DFT results

With r2SCAN+U+rVV10, we obtain for CsRbCo2Cl6 [C2/c] a mean combined spin moment of each Co atom and the polarization it induces of 3 μB.
Calculations on Na2MnSiO4 [Pc] with r2SCAN+U yield a mean combined spin moment of each Mn atom and the polarization it induces of 5 μB.
With r2SCAN+U+rVV10, we obtain for MnVCl6 [P1] a mean combined spin moment of each Mn atom and the polarization it induces of 4 μB and a mean combined spin moment of each V atom and the polarization it induces of 2 μB.
Calculations on Sc2ZrZn3 [P-3m1] with r²SCAN (remark: The state that began with all its spins parallel has lost its moments, and lies 11 meV per spin above this order in r2SCAN, which is far less than parallel spins do in the model. So its spins don't follow the model, and none of these values can be relied on) yield a mean combined spin moment of each Zr atom and the polarization it induces of 0.72 μB.
Calculations on Er-211 (Er211) with r2SCAN+U yield a mean combined spin moment of each Cu atom and the polarization it induces of 1 μB.
Calculations on AlMnCl₆ [C2] with r2SCAN+U+rVV10 yield a mean combined spin moment of each Mn atom and the polarization it induces of 4 μB.
With r²SCAN, we obtain for Mn₂Sr₃O₆ [I4/mmm] a mean combined spin moment of each Mn atom and the polarization it induces of 3.77 μB.
Calculations on SnRuMnNb [F-43m] with r²SCAN yield a mean combined spin moment of each Mn atom and the polarization it induces of 3.33 μB.
Calculations on CoZn7 [Fm-3m] with r²SCAN yield a mean combined spin moment of each Co atom and the polarization it induces of 1.08 μB.
Calculations on RhFeScSi₂ [I-4m2] with r²SCAN (remark: The state that began with all its spins parallel has lost its moments, and lies 30 meV per spin above this order in r2SCAN, which is far less than parallel spins do in the model. So its spins don't follow the model, and none of these values can be relied on) yield a mean combined spin moment of each Fe atom and the polarization it induces of 1.01 μB.
Calculations on ScY₂Ge₂ [P4/mbm] with r²SCAN yield a mean combined spin moment of each Sc atom and the polarization it induces of 0.57 μB.
Calculations on RuCoKCl₆ [C2] with r2SCAN+U+rVV10 yield a mean combined spin moment of each Co atom and the polarization it induces of 3 μB and a mean combined spin moment of each Ru atom and the polarization it induces of 1 μB.